Calculated properties

At the r²SCAN level, triclinic Y6Bi17TcO36 in P1 shows a volume of the conventional unit cell (60 atoms) of 1035 Å³ and a volume per atom of 17.25 Å³.
At the r²SCAN level, Ag2In2STe3 in C2 shows a cell volume V of 502.9 Å³ and a number of atoms in the cell of 16.
According to PET-OMat-S (machine-learned potential), tetragonal La5InSe4 in I4/m has a unit cell volume (Z = 2) of 598.4 Å³.
At the r2SCAN+rVV10 level, orthorhombic Rb2Sn2O3 in Pmmn shows a cell volume V of 316.0 Å³, a number of formula units Z of 2 and a volume per atom of 22.57 Å³.
At the r2SCANh level, monoclinic Mg6Be6PbSn11P24 in C2 shows a volume of the unit cell of 2138 Å³, a number of atoms in the cell of 96 and a volume per atom of 22.27 Å³.
At the r²SCAN level, Pd6AlSb in Cmmm shows a volume of the unit cell (Z = 6) of 736.5 Å³.
According to HSE06, cubic Rb2NaTlF6 in Fm-3m has a unit cell volume of 699.2 Å³, a number of atoms in the cell of 40 and a volume per atom of 17.48 Å³.
According to HSE06, Sc4SbTeS3 in Cm has a cell volume of 409.3 Å³ and a number of formula units Z of 2.
According to PBEsol, tetragonal V2Ru3In in P4/mmm has a unit cell volume of 85.20 Å³ and a number of formula units Z of 1.
According to r²SCAN, InScGa2O6 in R3 has a volume of the conventional unit cell (hexagonal axes, Z = 3) of 326.5 Å³.
At the r2SCAN+U level, rhombohedral MoBO3 in R-3c shows a volume of the conventional unit cell (hexagonal axes, 30 atoms) of 304.8 Å³.
At the PBE level, monoclinic Sb4S3Te3 in C2/m shows a volume of the unit cell of 612.9 Å³ and a number of formula units Z of 2.
According to HISS, monoclinic TiTaCu2 in P2/m has a unit-cell volume (Z = 1) of 59.95 Å³ and a volume per atom of 14.99 Å³.
According to PBE, monoclinic HfMo3N4 in P2/m has a cell volume (Z = 1) of 84.13 Å³ and a volume per atom of 10.52 Å³.
According to PBEsol, SrRh2Ga2 in Fddd has a unit cell volume (40 atoms) of 795.2 Å³ and a volume per atom of 19.88 Å³.
At the r2SCANh level, CrP4 in C2/c shows a volume of the unit cell of 319.6 Å³, a number of atoms in the cell of 20 and a volume per atom of 15.98 Å³.
According to PET-OMAD-S (machine-learned potential), trigonal K3Sb2Cl9 in P321 has a unit cell volume (14 atoms) of 450.2 Å³.
At the PBEsol level, Mg2Zn3Se3S2 in Cm shows a unit cell volume of 448.4 Å³ and a number of atoms in the cell of 20.
According to SCAN, P-Ti3AlC has a unit cell volume (5 atoms) of 72.21 Å³ and a volume per atom of 14.44 Å³.
According to r²SCAN, orthorhombic Ba3SrTi2O8 in Amm2 has a unit cell volume of 418.0 Å³ and a number of formula units Z of 2.
At the r2SCAN+U level, NiSbF5 in C2/c shows a volume of the unit cell (28 atoms) of 399.6 Å³ and a volume per atom of 14.27 Å³.
At the PET-OMAD-S (machine-learned potential) level, monoclinic ordered GaP0.5As0.25Sb0.25 in Cm shows a unit cell volume (16 atoms) of 361.5 Å³.
According to LDA, trigonal PbZrN2 in P3m1 has a cell volume of 76.91 Å³, a number of atoms in the cell of 4 and a volume per atom of 19.23 Å³.
At the r²SCAN level, Na2SrBiF in P4/mmm shows a cell volume V (5 atoms) of 120.6 Å³ and a volume per atom of 24.11 Å³.
According to r²SCAN, orthorhombic Ca2CuIn in Pmmn has a unit cell volume (80 atoms) of 2098 Å³ and a volume per atom of 26.22 Å³.
According to rigid-ion Morse (force field), monoclinic Sn3SiO8 in C2/m has a volume of the unit cell of 263.8 Å³ and a number of formula units Z of 2.
At the r²SCAN level, tetragonal MgTaRuCu in P42/mmc shows a conventional cell volume (Z = 2) of 120.3 Å³ and a volume per atom of 15.04 Å³.
At the r2SCAN+rVV10 level, CaCdC2O6 in R-3 shows a volume of the unit cell (hexagonal axes, 30 atoms) of 353.5 Å³.
According to PBEsol, tetragonal Zr4PtAg in P4/mmm has a cell volume (Z = 1) of 120.4 Å³ and a volume per atom of 20.06 Å³.
At the r²SCAN level, orthorhombic Ru4ZnP2 in Pnma shows a conventional cell volume (28 atoms) of 373.0 Å³.
At the N12 level, MgZn4Se3Te2 in R3m shows a unit cell volume (hexagonal axes) of 765.4 Å³ and a number of formula units Z of 3.
According to EAM (force field), bcc Nb has a unit cell volume of 36.20 Å³ and a number of atoms in the cell of 2.